Calculated properties

1. intermetallic TaMn2 (No. 194): PBE (remark: doubtful; other calculations of this phase find no net moment) total spin moment per formula unit 0.52 μB